DFT results

θ-Al2O3 (C2/m), Hf on Al's site next to interstitial H | HSE06 | defect magnetic moment μ in the q = +2 state: 0 μB | defect magnetic moment μ in the q = 0 state: 0 μB | defect magnetic moment μ in the q = -1 state: 1 μB | defect magnetic moment μ in the q = -2 state: 0 μB